DFT results

Al5NiWTi (space group No. 3) was studied in r2SCAN, where its cell volume (8 atoms) equals 116.2 Å³.
HfBeN2 (space group No. 186) was studied in r2SCAN, where its cell volume equals 83.12 Å³ and its number of atoms in the cell equals 8.
Within r2SCAN+rVV10, AlPO4 (space group No. 87) is found to have a cell volume of 913.9 Å³ and a number of formula units Z of 8.
Within r2SCAN, Fr2MgSn (space group Cmcm) is found to have a cell volume of 801.4 Å³, a number of formula units Z of 4 and a volume per atom of 50.09 Å³.
Within r2SCAN, wurtzite MgTe is found to have a cell volume (4 atoms) of 134.9 Å³ and a volume per atom of 33.73 Å³.
MnAgSbO4F2 (space group No. 14) was studied in r2SCAN+U, where its cell volume (36 atoms) equals 416.5 Å³.
BaSrHf2O6 (space group P4/mmm) was studied in PBE, where its cell volume equals 145.9 Å³ and its number of formula units Z equals 1.
MnHg4Se5 (space group No. 82) was studied in r2SCAN+rVV10, where its cell volume equals 561.2 Å³, its number of formula units Z equals 2 and its volume per atom equals 28.06 Å³.
ZrLaN2 (space group No. 141) was studied in r2SCAN, where its cell volume (Z = 4) equals 240.3 Å³.
Within HSE06+D3, BOF (space group No. 31) is found to have a cell volume (6 atoms) of 54.36 Å³.
Within PBEsol, Al3GaPAs3 (space group Cm) is found to have a cell volume of 355.5 Å³ and a number of formula units Z of 2.
Within PBEsol, AgPd2Zn (space group Fm-3m) is found to have a cell volume of 235.4 Å³, a number of atoms in the cell of 16 and a volume per atom of 14.71 Å³.